[r²SCAN] GaIr2Sn3Sr2 (Cm): imaginary part of the interband dielectric function at 0.5 eV = 44, imaginary part of the interband dielectric function at 0.75 eV = 34, imaginary part of the interband dielectric function at 1 eV = 24, imaginary part of the interband dielectric function at 1.25 eV = 18, imaginary part of the interband dielectric function at 1.5 eV = 18, imaginary part of the interband dielectric function at 2 eV = 12
[HSEsol] AgP3Si2 (Cmc2_1) (remark: without LO-TO splitting): highest-frequency Γ mode without LO–TO splitting = 540 cm^-1
[r²SCAN] MoNSi62 (R3m): magnetic moment per atom = 0.00 μB/atom
[r²SCAN] benavidesite (MnPb4S14Sb6): electric field gradient (EFG) V_zz at manganese nuclei = -6.24 ×10²¹ V/m², asymmetry parameter η of the Mn EFG tensor = 0.47, magnitude of the Mn quadrupole coupling constant = 49.8 MHz, highest Mn NQR frequency = 14.4 MHz
[r²SCAN] Co7Hf3Ni2 (R-3m): total DOS at the Fermi energy calculated with SOC = 0.57 per eV per atom, spin-orbit-corrected cohesive energy E_coh = 5.22 eV atom⁻¹
[r2SCAN+rVV10 with HSE06 band edges] LaSbSrTe (R3m), Li_Sr, growth conditions giving the lowest defect formation energy: formation energy for E_F in the middle of the band gap = 0.87 eV
[r2SCAN with hybrid band edges] HfO2/4H-SiC interface (remark: a learned potential made the glass): valence-band offset ΔE_v (hole barrier) = 2.04 eV [measured: the interface of SiC with HfO2 (amorphous): valence band offset = 1.74 eV (in size, film, approximate)]
[r²SCAN] In2IrPd (P4/mmm): ΔH_f = -0.36 eV atom⁻¹
[r²SCAN] Ga5NbTi6 (Immm): nearest-neighbour bond length d(Ti–Ga) = 2.64 Å, nearest-neighbour bond length d(Ti–Nb) = 2.78 Å
[r²SCAN] Cu5Zn2Ge (I4/mmm): bulk modulus B = 138 GPa
[r2SCAN+U+rVV10] Cl6SnV2 (C2/m): chlorine 3p band centre (filled states only, valence band top at zero) = -3.96 eV
[G0W0 from PBE] Ca5(BO3)3F (Cm), on the r2SCAN structure: computed electronic band gap = 7.03 eV
[r²SCAN] ordered ZnS0.2Se0.8 (R3m), (11-20) in-plane biaxial strain of -2.4% (remark: without LO-TO splitting): highest-frequency Γ mode without LO–TO splitting = 332 cm^-1
[r²SCAN] BFe6P (C2): electric field gradient (EFG) V_zz at boron nuclei = 0.45 ×10²¹ V/m², asymmetry parameter η of the B EFG tensor = 0.41, magnitude of the B quadrupole coupling constant = 0.437 MHz, highest B NQR frequency = 0.225 MHz, electric field gradient (EFG) V_zz at phosphorus nuclei = 1.77 ×10²¹ V/m², asymmetry parameter η of the P EFG tensor = 0.67
[PET-MAD-S 1.6 (machine-learned potential)] Al2AsGa2In2N5 (C2): ΔH_f = -0.54 eV atom⁻¹
[r²SCAN] HfPd2 (Cmcm): plasma energy = 3.73 eV, rms band velocity at the Fermi level = 4.50 ×10⁵ m/s, resistivity–mean free path product (ρλ) = 19.4 ×10⁻¹⁶ Ω m², minimum plasma frequency = 2.02 eV, maximum plasma frequency = 4.49 eV, ρλ product along the best axis = 13.2 ×10⁻¹⁶ Ω m²
[r²SCAN] AlAu4Ba2Zn3 (P-4m2) (remark: metallic, and in good metals electrons carry most of the heat): B/G = 4.54, longitudinal sound velocity = 3.02 km s⁻¹, shear sound velocity = 1.24 km s⁻¹, average sound speed v_avg = 1.41 km s⁻¹, Debye characteristic temperature = 148 K, κ_ph,min = 0.38 W/mK
[r2SCAN+D3(BJ)] 1T-hafnium diselenide: elastic constant C33 = 37.49 GPa, elastic constant C44 = 10.93 GPa, Hill-averaged Poisson ratio = 0.214
[r²SCAN] GeHfLa (I4/mmm): magnitude of the Hf quadrupole coupling constant = 448 MHz, highest Hf NQR frequency = 93.7 MHz, electric field gradient (EFG) V_zz at germanium nuclei = -0.18 ×10²¹ V/m², asymmetry parameter η of the Ge EFG tensor = 0.00, magnitude of the Ge quadrupole coupling constant = 0.834 MHz, highest Ge NQR frequency = 0.139 MHz
[r²SCAN] O3S4Sr3V2 (P6_3), at a temperature of 600 K: intragrain lattice thermal conductivity along a for a grain size of 100 nm = 0.62 W/mK, lattice thermal conductivity κ_L of an individual 100 nm crystallite along the b axis = 0.62 W/mK, lattice contribution to the thermal conductivity along c within one grain of size 100 nm = 1.0 W/mK
[r²SCAN] AlCuSSe (Cc) (remark: signs depend on the cell's orientation): piezoelectric constant e31 = -0.06 C/m², piezoelectric constant e32 = 0.06 C/m², piezoelectric constant e33 = 0.00 C/m², piezoelectric constant e35 = 0.00 C/m²
[HSE06] In5Zn (C2/m) (remark: doubtful: it relaxed to a cell whose proportions differ from the given one's by over 8%): DOS within ~0.2 eV of E_F = 0.345 states/eV per atom
[r²SCAN] F15PrZr3 (R3m): static dielectric constant ε_0 = 12.3
[r2SCAN+rVV10] HfN3SnY (P1): volumetric mass density = 7.09 g cm⁻³, decomposition energy ΔE_d (compound minus competing phases) = 75 meV per atom, cohesive energy E_c = 6.19 eV atom⁻¹, density of states at the Fermi level = 0.14 per eV per atom
[PET-OMat-S (machine-learned potential)] AsBaK (F-43m): ΔH_f = -0.76 eV atom⁻¹
[r2SCAN+rVV10] GeIn2Na2Se6 (Cc): density of states effective mass for electrons = 0.35 m0, 300 K effective density of conduction-band states N_C = 5.2e+18 cm⁻³, spacing of the two lowest CBs = 0.28 eV, m_h* = 1.4 m0, hole density-of-states effective mass = 3.9 m0, effective density of states in the valence band at 300 K = 1.9e+20 cm⁻³
[r²SCAN] CoCr3Ti2 (R-3m): L* = 82, a* = 0.00, CIE b* = 2, CIELAB chroma = 2
[HSE06] chalcopyrite CdGeP2 (I-42d), Sn substituting for Ge, 1 in 8 (remark: doubtful: it includes the strain energy of another functional's geometry): substitution energy = 0.10 eV
[PET-OMat-S (machine-learned potential)] Ge3Pb3Si2 (Pmm2): lowest zone-center optical phonon frequency (negative if imaginary) = 14.05 cm^-1
[r2SCAN+rVV10 with HSE06 band edges] P63/mmc Pm(0001) on I41/amd YVO4(100) (remark: this method failed a lab check: a barrier's change between two metals on one substrate; 4f levels left out): φ_Bn = 0.278 eV, φ_Bp = 4.18 eV
[r2SCAN+rVV10] Tb6OsI10 (P-1), at 600 K: median mean free path Λ of thermal energy carriers = 15 nm, median group velocity v_g of the heat carriers = 1.3 km s⁻¹, median lifetime of the phonons responsible for heat conduction = 10 ps
[GGA-PBEsol] CoGa4N5 (P3m1): volumetric mass density = 6.20 g cm⁻³, decomposition energy ΔE_d (compound minus competing phases) = 40 meV per atom, density of states at the Fermi level = 0.15 per eV per atom